TASK predicts that HfRb2ClBr5 in I4mm (remark: doubtful) has a hole effective mass (harmonic mean over directions) of 1.507 m_e. HSE06 gives Mn4Mg2Se4TeS in Cm a hole effective mass (harmonic mean over directions) of 0.408 m_e and a maximum atom-resolved spin moment of 4.518 μB. PBEsol predicts that PdK2H3Cl in Amm2 (remark: doubtful) has a hole effective mass (harmonic mean over directions) of 0.888 m_e. r2SCAN+D3(BJ) predicts that GaAlIn2Se6 in R3m (1 + 1 superlattice) has a hole effective mass (harmonic mean over directions) of 0.733 m_e. PBEsol predicts that Ga2SrO4 in Pnma (on the lattice of CaGa2O4) has a hole effective mass (harmonic mean over directions) of 1.279 m_e. OFR2 predicts that Sr2LuBiO6 in Fm-3m (remark: doubtful) has a hole effective mass (harmonic mean over directions) of 0.920 m_e. LDA predicts that HgAg2Br4 in I-42m has a hole effective mass (harmonic mean over directions) of 0.612 m_e. LDA gives SnHf2SSe5 in P3m1 (remark: doubtful: the gap is so narrow that the bands may be inverted) a hole effective mass (harmonic mean over directions) of 0.257 m_e. LDA predicts that C2H5N11O2 in P-1 (at 4.5 GPa) (remark: doubtful) has a hole effective mass (harmonic mean over directions) of 8.327 m_e. PBEsol predicts that GaPOS3 in P1 (remark: doubtful: two programs disagree under PBEsol) has a hole effective mass (harmonic mean over directions) of 1.248 m_e. PBEsol+U gives Zn7HgTe8 in P3m1 a hole effective mass (harmonic mean over directions) of 0.231 m_e. TM gives Li2KCsTe2 in P-3m1 a hole effective mass (harmonic mean over directions) of 0.732 m_e. r²SCAN gives Cu2SiS2Te in Imm2 a hole effective mass (harmonic mean over directions) of 0.368 m_e, a VRH shear modulus G of 35.47 GPa, a Young's modulus (Voigt–Reuss–Hill average) of 91.95 GPa, a Poisson's ratio νH in the Hill approximation of 0.296 and a longitudinal wave speed cL in a polycrystal of 5.066 km/s. LMBJ predicts that PbSnSi2O8 in Cmmm has a hole effective mass (harmonic mean over directions) of 1.797 m_e. HSE06 gives ReGaSi in P4/nmm (remark: doubtful) a hole effective mass (harmonic mean over directions) of 0.245 m_e. r²SCAN predicts that NiAs-type MgTe in P63/mmc (+0.5% uniaxial strain along [1-100]) has a hole effective mass (harmonic mean over directions) of 0.344 m_e, an energy difference ΔE with respect to the unstrained lattice of 0.133 meV/atom and a uniaxial stress (+ tensile, − compressive) of 0.331 GPa. r²SCAN predicts that Ag2NaRbSe2 in P-3m1 has a hole effective mass (harmonic mean over directions) of 0.158 m_e. rVV10 predicts that Tl3SeCl in C2/m has a hole effective mass (harmonic mean over directions) of 0.434 m_e, a VRH shear modulus G of 5.41 GPa, a Young's modulus (Voigt–Reuss–Hill average) of 15.01 GPa, a Poisson's ratio νH in the Hill approximation of 0.388 and a longitudinal wave speed cL in a polycrystal of 2.002 km/s. PBEsol predicts that rhombohedral double perovskite TaBiBa2O6 (-2.4% uniaxial strain along [11-20], other dimensions held) (remark: doubtful: the cells may differ in a second way, such as a distortion that only some of them made, so their differences needn't come from the stated change) has a hole effective mass (harmonic mean over directions) of 0.412 m_e, an energy difference ΔE with respect to the unstrained lattice of 3.530 meV/atom and a uniaxial stress (+ tensile, − compressive) of -3.581 GPa. PBEsol predicts that NbTaY2O8 in C2 has a hole effective mass (harmonic mean over directions) of 1.801 m_e, a VRH shear modulus G of 73.85 GPa, a Young's modulus (Voigt–Reuss–Hill average) of 192.1 GPa, a highest Γ-point phonon frequency of the simulation cell of 804.3 cm^-1, an energy of mixing ΔE_mix (reference states: YTaO4 and YNbO4, both in space group C2/c) of 0.087 meV/atom and a Poisson's ratio νH in the Hill approximation of 0.300. LDA predicts that NiCdC2O6 in R-3 (remark: doubtful) has a hole effective mass (harmonic mean over directions) of 5.471 m_e. TASK predicts that BaAgSi2P3 in P21/m has a hole effective mass (harmonic mean over directions) of 0.509 m_e. PBEsol predicts that Mg5SrP4 in P-3m1 has a hole effective mass (harmonic mean over directions) of 0.304 m_e, a VRH shear modulus G of 34.29 GPa, a Young's modulus (Voigt–Reuss–Hill average) of 86.50 GPa, a C11 of 111.0 GPa and a C12 of 48.76 GPa. rev-vdW-DF2 predicts that LiKRbAs in P21/m (remark: doubtful) has a hole effective mass (harmonic mean over directions) of 3.753 m_e. r²SCAN predicts that ScBiSbInO6 in R3 (remark: doubtful) has a hole effective mass (harmonic mean over directions) of 3.546 m_e and an energy of mixing ΔE_mix (reference states: ScBi2InO6 and ScSb2InO6, both in space group R3) of 11.28 meV/atom. WC predicts that Al4GaP5 in I-4m2 has a hole effective mass (harmonic mean over directions) of 0.319 m_e. r²SCAN gives La4Ba3O9 in R3 (remark: doubtful) a hole effective mass (harmonic mean over directions) of 2.258 m_e. HLE17 predicts that GaCsTe2 in Ama2 (remark: doubtful) has a hole effective mass (harmonic mean over directions) of 1.327 m_e. LDA gives As2S3 in P21/m a hole effective mass (harmonic mean over directions) of 0.390 m_e. HSE06+D3(BJ) gives As3SeS2Cl3 in P1 (P1 order with 53% unlike pairs) a hole effective mass (harmonic mean over directions) of 1.090 m_e. mBJ gives AlCd2AgSe4 in Cm (remark: doubtful) a hole effective mass (harmonic mean over directions) of 1.019 m_e. PBEsol predicts that Be2SSe in I-42d has a hole effective mass (harmonic mean over directions) of 0.531 m_e, a VRH shear modulus G of 59.58 GPa, a Young's modulus (Voigt–Reuss–Hill average) of 145.7 GPa, a C11 of 144.5 GPa and a C12 of 58.99 GPa.